Calculated properties

formula & space group & functional & remark & result \\
\hline
VTc$_2$Ga & Fm$\bar{3}$m & r²SCAN+rVV10 & - & cell volume V 218.9 Å³; number of atoms in the cell 16; volume per atom 13.68 Å³ \\
PbPd$_6$Bi & P4/mmm & r2SCAN & - & unit cell volume (Z = 1) 136.4 Å³ \\
Y$_3$Cu$_2$CmO$_8$ & P4mm & r²SCAN+U & - & cell volume V (14 atoms) 176.0 Å³ \\
Pr$_3$Cu$_4$Sn$_4$ & Immm & r2SCAN & - & unit cell volume 487.7 Å³; number of atoms in the cell 22 \\
CaMg$_2$Ag$_4$ & I4/mmm & PBEsol+D3 & - & cell volume V (14 atoms) 271.4 Å³ \\
Ca$_3$Fe$_3$SbSi$_2$O$_{14}$ & P321 & r²SCAN+U+rVV10 & - & volume of the conventional unit cell 287.0 Å³; number of atoms in the cell 23 \\
fluorite TiO$_2$ & - & PBE+rVV10L & - & volume of the unit cell (Z = 4) 112.1 Å³ \\
In & I4$_1$/amd & r2SCAN & - & cell volume V 108.2 Å³; number of atoms in the cell 4; volume per atom 27.05 Å³ \\
SnSiO$_4$ & I$\bar{4}$ & r2SCAN & - & conventional cell volume 214.5 Å³; number of formula units Z 2; volume per atom 17.88 Å³ \\
Hf$_3$Ti$_2$In & Cmmm & HSE06 & - & cell volume (12 atoms) 247.1 Å³ \\
ZrTe & P$\bar{6}$m2 & PET-OMAD-S (machine-learned potential) & - & unit cell volume 46.81 Å³; number of formula units Z 1 \\
KBiO$_2$ & R$\bar{3}$m & r²SCAN+rVV10 & - & unit cell volume (hexagonal axes, 12 atoms) 205.9 Å³ \\
MgHgZn$_3$Se$_5$ & R3m & LDA & - & conventional cell volume (hexagonal axes) 713.7 Å³; number of atoms in the cell 30 \\
LaNiGe$_3$ & I4mm & HSE06 & - & unit cell volume (Z = 2) 186.8 Å³ \\
InAl$_2$B$_2$N$_5$ & Imm2 & PBEsol & - & conventional cell volume (20 atoms) 183.4 Å³; volume per atom 9.171 Å³ \\
SrMgAg$_2$Ga$_2$ & P$\bar{3}$m1 & PBEsol & - & volume of the conventional unit cell (6 atoms) 128.3 Å³ \\
Pt & I4/mmm & EAM (force field) & - & cell volume 31.14 Å³; number of atoms in the cell 2 \\
Ba2BiAlTe3Se2 & Pnma & r2SCAN & - & volume of the conventional unit cell 1257 Å³; number of atoms in the cell 36 \\
CaSnO$_3$ & R3c & SevenNet-0+D3(BJ) (machine-learned potential) & - & unit cell volume (hexagonal axes, Z = 6) 385.4 Å³ \\
SnGe$_2$Si$_3$N$_8$ & Pm & PET-OMAD-S (machine-learned potential) & - & unit cell volume (14 atoms) 167.4 Å³ \\
Ti$_2$Rh$_2$MgZn & C2/m & MACE-MPA-0 (machine-learned potential) & - & volume of the unit cell 186.8 Å³; number of formula units Z 2; volume per atom 15.56 Å³ \\
BaAu$_3$Sn & I4mm & r2SCAN & - & cell volume (Z = 2) 256.1 Å³ \\
MgZnS$_2$ & I$\bar{4}$2d & r2SCAN & - & volume of the conventional unit cell 336.8 Å³; number of formula units Z 4 \\
Cr$_3$FeSi$_4$ & R3 & MACE-MPA-0 (machine-learned potential) & - & cell volume (hexagonal axes, Z = 3) 293.0 Å³ \\
MgLaAg2Zn2 & P-3m1 & rev-vdW-DF2 & - & unit-cell volume (Z = 1) 124.7 Å³; volume per atom 20.78 Å³ \\
TbNi2Si2 & #139 & r2SCAN & - & cell volume 148.3 Å³; number of atoms in the cell 10 \\
MoSi2-type FeAl2 & I4/mmm & r2SCAN & - & unit cell volume 75.90 Å³; number of formula units Z 2 \\
Zr$_4$NiGaN$_2$ & P$\bar{6}$m2 & PBEsol & - & cell volume V (Z = 1) 121.0 Å³; volume per atom 15.13 Å³ \\
BaSrNb$_2$O$_6$ & P4/mmm & PBEsol & - & unit cell volume 132.8 Å³; number of atoms in the cell 10 \\
In$_2$AlGaTe$_6$ & P1 & PBEsol & - & volume of the unit cell (10 atoms) 332.1 Å³ \\
Ti$_2$WO$_7$ & P2$_1$/m & r²SCAN+rVV10 & - & conventional cell volume (40 atoms) 487.2 Å³; volume per atom 12.18 Å³ \\
In$_2$Al$_3$N$_4$Sb & R3m & SevenNet-l3i5 (machine-learned potential) & doubtful: it relaxed to a cell whose proportions differ from the given one's by over 8% & volume of the unit cell (hexagonal axes, Z = 3) 461.4 Å³; volume per atom 15.38 Å³ \\